First-principles data

Calculations on 1L-InSe/1L-WTeSe with r²SCAN+rVV10 with HSE06 band edges yield a conduction band offset (top layer relative to the bottom layer) of -0.126 eV. With r²SCAN, we obtain for the Mn-Co-Pt compound MnCo₅Pt₆ (P2/m) a ρλ along the worst axis of 14.0 ×10⁻¹⁶ Ω m² and a current spin polarization of 61 %. With r²SCAN, we obtain for beryllium tantalum oxide (BeTa₂O₆) (P4₂/mnm) an E_form of -2.88 eV/atom. With r²SCAN, we obtain for yttrium nickel indium silicide (Y₂Ni₄InSi₃) (P4̄m2) (remark: metallic, and in good metals electrons carry most of the heat) a B/G of 2.26, a longitudinal wave velocity of 5.81 km s⁻¹, a transverse wave speed cT of 3.06 km s⁻¹, an average sound speed v_avg of 3.42 km s⁻¹, a θ_Debye of 407 K and a minimum lattice thermal conductivity of 1.1 W/(m K).